DFT results

Q: What does r2SCAN+rVV10 give for Rb<sub>2</sub>Na<sub>2</sub>ThS<sub>4</sub> in C2/m, no. 12?
A: The CBM effective mass is 1.10 m₀.

Task: estimate the r2SCAN+rVV10 result for In<sub>5</sub>Se<sub>6</sub> in C2/m, no. 12.
Answer: crystal density 6.29 g cm⁻³, energy above the convex hull of competing phases 32 meV per atom, crystal binding energy relative to isolated atoms 3.31 eV/atom and DOS(E<sub>F</sub>) 0.21 per eV per atom

Q: What does r2SCAN give for Pt<sub>2</sub>CuAg in R3m, no. 160?
A: The resistivity–mean free path product along the worst axis is 16.6 ×10⁻¹⁶ Ω m².

Q: What does r2SCAN+U shifted to the HSE06 gap give for Cs<sub>2</sub>PbV<sub>3</sub>F<sub>12</sub> in C2/m, no. 12?
A: The calculated absorption edge offset above E<sub>g</sub> is 0.00 eV, the direct absorption onset at α = 10 μm⁻¹ is 1.07 eV, the α<sub>dir</sub>(589 nm) is 0.00 per μm and the η<sub>max</sub> of an ideal 0.5 μm thick solar cell (direct transitions only) is 13.1 %.

Q: What does r2SCAN give for SrMg<sub>2</sub>Cu<sub>9</sub> in P6<sub>3</sub>/mmc, no. 194?
A: The shear modulus μ is 42 GPa and the E is 111 GPa.

Task: estimate the r2SCAN result for LaFeAl4 in P21/m.
Answer: volume 18.8 Å³/atom

Q: What does r2SCAN+U give for the SrAg<sub>2</sub>NiF<sub>6</sub> (10-1) surface in P2<sub>1</sub>/c, no. 14 (outermost layer F, subsurface F, F and Ag, from the bulk band edges)?
A: The surface ionization potential is 6.10 eV.

Task: estimate the HSE06 result for OsOF3 in Cmcm.
Answer: max abs(m) in Os atomic spheres 1.03 μB and max abs(m) in F atomic spheres 0.11 μB